Simulation summary

2H-moly disulfide, interstitial zinc atom, growth conditions most conducive to defect formation
functional: r²SCAN+rVV10 with HSE06 band edges
remark: further charges may be stable
defect formation energy with EF halfway between the VBM and CBM: 1.89 eV